Calculated properties

crystal	symmetry	method	result
RuFeNb₆	Pm-3	SevenNet-l3i5 (machine-learned potential)	unit cell volume (8 atoms) 136.2 Å³
Ni₂CoGe₆	Immm	GGA-PBEsol	cell volume V 268.2 Å³; number of formula units Z 2